{"compound": "Ni8Si2B", "space_group": "C2/m, no. 12", "method": "DFT-r2SCAN", "average volume per atom [A^3/atom]": 10.2}